Within r2SCAN+rVV10, C15H12CdN4O4 (space group P-1, No. 2) is found to have a mean net atomic charge of Cd from Bader analysis of 1.36 e, a mean net atomic charge of C from Bader analysis of 0.50 e, a mean net atomic charge of O from Bader analysis of -1.26 e, a mean net atomic charge of N from Bader analysis of -1.32 e and a mean net atomic charge of H from Bader analysis of 0.12 e.
Within r2SCAN+rVV10, ordered Cs0.5Rb0.5TlBr4 (space group I-4, No. 82) is found to have a mean net atomic charge of Cs from Bader analysis of 0.85 e, a mean net atomic charge of Rb from Bader analysis of 0.86 e, a mean net atomic charge of Tl from Bader analysis of 1.13 e and a mean net atomic charge of Br from Bader analysis of -0.50 e.
Within r2SCAN, BaNi2SbAs (space group P4/nmm, No. 129) is found to have a mean net atomic charge of Ba from Bader analysis of 1.24 e, a mean net atomic charge of Ni from Bader analysis of -0.14 e, a mean net atomic charge of Sb from Bader analysis of -0.45 e and a mean net atomic charge of As from Bader analysis of -0.52 e.
Within r2SCAN+U+rVV10, CsMgMnBr5 (space group C2/c, No. 15) is found to have a mean net atomic charge of Cs from Bader analysis of 0.85 e, a mean net atomic charge of Mg from Bader analysis of 1.72 e, a mean net atomic charge of Mn from Bader analysis of 1.32 e and a mean net atomic charge of Br from Bader analysis of -0.78 e.
Within r2SCAN, Na2UW2O10 (space group P-1) is found to have a mean net atomic charge of Na from Bader analysis of 0.91 e, a mean net atomic charge of U from Bader analysis of 3.04 e, a mean net atomic charge of W from Bader analysis of 3.10 e and a mean net atomic charge of O from Bader analysis of -1.11 e.
Within r2SCAN, Sr3Pd3Sn (space group Cmcm) is found to have a mean net atomic charge of Sr from Bader analysis of 1.32 e, a mean net atomic charge of Pd from Bader analysis of -1.15 e and a mean net atomic charge of Sn from Bader analysis of -0.49 e.
Within r2SCAN, Nb14MoPt (space group P4/mmm) is found to have a mean net atomic charge of Nb from Bader analysis of 0.18 e, a mean net atomic charge of Mo from Bader analysis of -0.69 e and a mean net atomic charge of Pt from Bader analysis of -1.87 e.
Within r2SCAN, Nb5WMo6 (space group Immm, No. 71) is found to have a mean net atomic charge of Nb from Bader analysis of 0.61 e, a mean net atomic charge of W from Bader analysis of -0.30 e and a mean net atomic charge of Mo from Bader analysis of -0.46 e.
Within r2SCAN+U, FrFeF6 (space group R-3m) is found to have a mean net atomic charge of Fr from Bader analysis of 1.00 e, a mean net atomic charge of Fe from Bader analysis of 2.31 e and a mean net atomic charge of F from Bader analysis of -0.55 e.
Mg3IrGa (space group Pmmn) was studied in r2SCAN, where its mean net atomic charge of Mg from Bader analysis equals 1.52 e, its mean net atomic charge of Ir from Bader analysis equals -3.17 e and its mean net atomic charge of Ga from Bader analysis equals -1.38 e.
Within r2SCAN, Ba8IrIn2 (space group C2/m) is found to have a mean net atomic charge of Ba from Bader analysis of 0.85 e, a mean net atomic charge of Ir from Bader analysis of -2.46 e and a mean net atomic charge of In from Bader analysis of -2.17 e.
Within r2SCAN+rVV10, RbBa2NpS5 (space group Immm, No. 71) is found to have a mean net atomic charge of Rb from Bader analysis of 0.85 e, a mean net atomic charge of Ba from Bader analysis of 1.49 e, a mean net atomic charge of Np from Bader analysis of 2.03 e and a mean net atomic charge of S from Bader analysis of -1.17 e.
C8H17N5O2 (space group P-1) was studied in r2SCAN+rVV10, where its mean net atomic charge of C from Bader analysis equals 0.70 e, its mean net atomic charge of H from Bader analysis equals 0.20 e, its mean net atomic charge of O from Bader analysis equals -1.21 e and its mean net atomic charge of N from Bader analysis equals -1.32 e.
Within r2SCAN, Rb2NaAuF6 (space group I4/m) is found to have a mean net atomic charge of Rb from Bader analysis of 0.91 e, a mean net atomic charge of Na from Bader analysis of 0.90 e, a mean net atomic charge of Au from Bader analysis of 1.55 e and a mean net atomic charge of F from Bader analysis of -0.71 e.
Within r2SCAN, Mn2PdAu (space group Pmmm, No. 47) is found to have a mean net atomic charge of Mn from Bader analysis of 0.89 e, a mean net atomic charge of Pd from Bader analysis of -0.86 e and a mean net atomic charge of Au from Bader analysis of -0.91 e.
CsRb2TlCl4 (space group P2/m, No. 10) was studied in r2SCAN+rVV10, where its mean net atomic charge of Cs from Bader analysis equals 0.84 e, its mean net atomic charge of Rb from Bader analysis equals 0.85 e, its mean net atomic charge of Tl from Bader analysis equals 0.73 e and its mean net atomic charge of Cl from Bader analysis equals -0.82 e.
Na3Sc3CrTe8 (space group R-3m, No. 166) was studied in r2SCAN+rVV10, where its mean net atomic charge of Na from Bader analysis equals 0.85 e, its mean net atomic charge of Sc from Bader analysis equals 1.69 e, its mean net atomic charge of Cr from Bader analysis equals 1.05 e and its mean net atomic charge of Te from Bader analysis equals -1.08 e.
Hf2Mn (space group C2/m, No. 12) was studied in r2SCAN, where its mean net atomic charge of Hf from Bader analysis equals 0.56 e and its mean net atomic charge of Mn from Bader analysis equals -1.12 e.
Within r2SCAN+rVV10, KIn5Br6 (space group C2/m, No. 12) is found to have a mean net atomic charge of K from Bader analysis of 0.83 e, a mean net atomic charge of In from Bader analysis of 0.72 e and a mean net atomic charge of Br from Bader analysis of -0.74 e.
Within r2SCAN, chalcopyrite CaGeN2 is found to have a mean net atomic charge of Ca from Bader analysis of 1.50 e, a mean net atomic charge of Ge from Bader analysis of 2.00 e and a mean net atomic charge of N from Bader analysis of -1.75 e.
Cs2DyLuS4 (space group P-3m1, No. 164) was studied in r2SCAN+rVV10, where its mean net atomic charge of Cs from Bader analysis equals 0.78 e, its mean net atomic charge of Dy from Bader analysis equals 1.96 e, its mean net atomic charge of Lu from Bader analysis equals 2.01 e and its mean net atomic charge of S from Bader analysis equals -1.38 e.
Within r2SCAN, ScCuIn5 (space group P4/mmm, No. 123) is found to have a mean net atomic charge of Sc from Bader analysis of 1.39 e, a mean net atomic charge of Cu from Bader analysis of -0.33 e and a mean net atomic charge of In from Bader analysis of -0.21 e.
CsRbCaH4 (space group I4mm, No. 107) was studied in r2SCAN, where its mean net atomic charge of Cs from Bader analysis equals 0.76 e, its mean net atomic charge of Rb from Bader analysis equals 0.80 e, its mean net atomic charge of Ca from Bader analysis equals 1.50 e and its mean net atomic charge of H from Bader analysis equals -0.76 e.
Within r2SCAN+rVV10, PbC2O4 (space group P-1, No. 2) is found to have a mean net atomic charge of Pb from Bader analysis of 1.52 e, a mean net atomic charge of C from Bader analysis of 1.75 e and a mean net atomic charge of O from Bader analysis of -1.25 e.
ordered Hf0.5Zr0.5Sb0.5P0.5 (space group P6_3mc, No. 186) was studied in r2SCAN, where its mean net atomic charge of Hf from Bader analysis equals 1.64 e, its mean net atomic charge of Zr from Bader analysis equals 1.57 e, its mean net atomic charge of Sb from Bader analysis equals -1.28 e and its mean net atomic charge of P from Bader analysis equals -1.93 e.
Bi2CoPd3O8 (space group P-1, No. 2) was studied in r2SCAN+U, where its mean net atomic charge of Bi from Bader analysis equals 1.93 e, its mean net atomic charge of Co from Bader analysis equals 1.50 e, its mean net atomic charge of Pd from Bader analysis equals 0.97 e and its mean net atomic charge of O from Bader analysis equals -1.03 e.
Mg6MnS8 (space group Fm-3m, No. 225) was studied in r2SCAN, where its mean net atomic charge of Mg from Bader analysis equals 1.71 e, its mean net atomic charge of Mn from Bader analysis equals 1.39 e and its mean net atomic charge of S from Bader analysis equals -1.45 e.
Ti5Co4Ni (space group P4/mmm) was studied in r2SCAN, where its mean net atomic charge of Ti from Bader analysis equals 1.32 e, its mean net atomic charge of Co from Bader analysis equals -1.31 e and its mean net atomic charge of Ni from Bader analysis equals -1.36 e.
Within r2SCAN, Rb2Ni2PtS4 (space group Fmmm, No. 69) is found to have a mean net atomic charge of Rb from Bader analysis of 0.83 e, a mean net atomic charge of Ni from Bader analysis of 0.51 e, a mean net atomic charge of Pt from Bader analysis of 0.07 e and a mean net atomic charge of S from Bader analysis of -0.69 e.
Within r2SCAN, Ag5HgSbO6 (space group P-31c, No. 163) is found to have a mean net atomic charge of Ag from Bader analysis of 0.55 e, a mean net atomic charge of Hg from Bader analysis of 1.09 e, a mean net atomic charge of Sb from Bader analysis of 3.00 e and a mean net atomic charge of O from Bader analysis of -1.14 e.
Within r2SCAN, SrYb2O4 (space group Pnma, No. 62) is found to have a mean net atomic charge of Sr from Bader analysis of 1.57 e, a mean net atomic charge of Yb from Bader analysis of 2.10 e and a mean net atomic charge of O from Bader analysis of -1.44 e.
AgCdCr4Se8 (space group F-43m, No. 216) was studied in r2SCAN, where its mean net atomic charge of Ag from Bader analysis equals 0.36 e, its mean net atomic charge of Cd from Bader analysis equals 0.81 e, its mean net atomic charge of Cr from Bader analysis equals 1.26 e and its mean net atomic charge of Se from Bader analysis equals -0.78 e.